Calculated properties

C₃H₅NO₂SZn in P2₁2₁2₁ by HSE06 → high-frequency relative permittivity 3.09, index of refraction (n) 1.76, double refraction 0.046, R (below E_g) 0.075, electronic dipole polarizability 11.9 Å³ per formula unit
SrS4O13 in C2/c by r2SCAN → high-frequency relative permittivity 2.46, ionic permittivity 4.54, index of refraction (n) 1.57, double refraction 0.049, R (below E_g) 0.049, electronic dipole polarizability 19.0 Å³ per formula unit
ZnTeO₄ in Pnc2 by r2SCAN → high-frequency relative permittivity 4.52, ionic permittivity 9.62, index of refraction (n) 2.13, double refraction 0.065, R (below E_g) 0.130, electronic dipole polarizability 8.54 Å³ per formula unit
AgCd₂AlTe₄ in I-42m by r²SCAN and r²SCAN+rVV10 → high-frequency relative permittivity 7.53, ionic permittivity 2.57, index of refraction (n) 2.74, double refraction 0.013, R (below E_g) 0.217, electronic dipole polarizability 42.4 Å³ per formula unit
SrCa₄O₅ in C2/m by HSE06 → high-frequency relative permittivity 3.35, index of refraction (n) 1.83, double refraction 0.000, R (below E_g) 0.086, electronic dipole polarizability 15.2 Å³ per formula unit
Cu4ZrS4 in I-42m by r2SCAN → high-frequency relative permittivity 8.10, ionic permittivity 1.61, index of refraction (n) 2.85, double refraction 0.046, R (below E_g) 0.230, electronic dipole polarizability 27.7 Å³ per formula unit
lithium aluminum selenide in Pna2₁ by r2SCAN → high-frequency relative permittivity 4.55, ionic permittivity 2.37, index of refraction (n) 2.13, double refraction 0.039, R (below E_g) 0.131, electronic dipole polarizability 12.0 Å³ per formula unit
SrHfVO5 in C2/c by r²SCAN+U and HSE06 → high-frequency relative permittivity 3.83, ionic permittivity 21.0, index of refraction (n) 1.96, double refraction 0.086, R (below E_g) 0.105, electronic dipole polarizability 13.1 Å³ per formula unit
Na5Pr4Ge4O16F in I-4 by r2SCAN → high-frequency relative permittivity 3.19, ionic permittivity 9.70, index of refraction (n) 1.79, double refraction 0.026, R (below E_g) 0.080, electronic dipole polarizability 42.3 Å³ per formula unit
LaY₁₅O₂₄ in C2 by HSE06 → high-frequency relative permittivity 3.57, index of refraction (n) 1.89, double refraction 0.002, R (below E_g) 0.095, electronic dipole polarizability 66.7 Å³ per formula unit
MnTi(BO₃)₂ in R-3 by HSE06 → high-frequency relative permittivity 4.07, index of refraction (n) 2.02, double refraction 0.134, R (below E_g) 0.114, electronic dipole polarizability 11.6 Å³ per formula unit
magnesium selenate in Cmcm by r2SCAN → high-frequency relative permittivity 2.81, ionic permittivity 4.00, index of refraction (n) 1.68, double refraction 0.029, R (below E_g) 0.064, electronic dipole polarizability 6.52 Å³ per formula unit
Cu3VTe3Se in R3m by HSE06 → high-frequency relative permittivity 8.27, index of refraction (n) 2.88, double refraction 0.123, R (below E_g) 0.234, electronic dipole polarizability 33.5 Å³ per formula unit
NaCu3Te2 in R-3m by r2SCAN → high-frequency relative permittivity 10.1, ionic permittivity 11.6, index of refraction (n) 3.17, double refraction 0.586, R (below E_g) 0.271, electronic dipole polarizability 22.2 Å³ per formula unit
BaFe₂OS₂ in Pmmn by HSE06 → high-frequency relative permittivity 6.22, index of refraction (n) 2.49, double refraction 0.639, R (below E_g) 0.183, electronic dipole polarizability 18.5 Å³ per formula unit
MgZn₇O₈ in P3m1 by r2SCAN → high-frequency relative permittivity 4.06, ionic permittivity 4.43, index of refraction (n) 2.01, double refraction 0.013, R (below E_g) 0.113, electronic dipole polarizability 22.8 Å³ per formula unit
tetragonal cesium bifluoride by HSE06 → high-frequency relative permittivity 2.02, index of refraction (n) 1.42, double refraction 0.003, R (below E_g) 0.030, electronic dipole polarizability 4.44 Å³ per formula unit
X2-LSO by r2SCAN → high-frequency relative permittivity 3.36, ionic permittivity 7.43, index of refraction (n) 1.83, double refraction 0.026, R (below E_g) 0.086, electronic dipole polarizability 10.8 Å³ per formula unit [lab value: refractive index = 1.82 (mean index)]
K₃AuSe₂ in R-3c by HSE06 → high-frequency relative permittivity 3.49, index of refraction (n) 1.87, double refraction 0.361, R (below E_g) 0.092, electronic dipole polarizability 22.1 Å³ per formula unit
MgZr₄O₉ in C2/m by HSE06 → high-frequency relative permittivity 4.19, index of refraction (n) 2.05, double refraction 0.118, R (below E_g) 0.118, electronic dipole polarizability 20.3 Å³ per formula unit
LuAP in Pnma by HSE06 → high-frequency relative permittivity 3.69, index of refraction (n) 1.92, double refraction 0.029, R (below E_g) 0.099, electronic dipole polarizability 5.60 Å³ per formula unit [lab value: refractive index = 1.94 (298 K, Ce-activated)]
SrMo(BO3)2 in R-3 by HSE06 → high-frequency relative permittivity 3.49, index of refraction (n) 1.87, double refraction 0.199, R (below E_g) 0.091, electronic dipole polarizability 12.7 Å³ per formula unit
calcium orthostannate in Pbam by r2SCAN → high-frequency relative permittivity 3.66, min. optical phonon freq. (Γ point) 107 1/cm, highest phonon frequency at Γ with the non-analytical term correction 654 1/cm, ω_min of the polar optical modes 114 1/cm, static birefringence Δn(0) 0.323
AuScTe₂ in P-42₁m by HSE06 → high-frequency relative permittivity 13.8, index of refraction (n) 3.72, double refraction 0.352, R (below E_g) 0.332, electronic dipole polarizability 19.8 Å³ per formula unit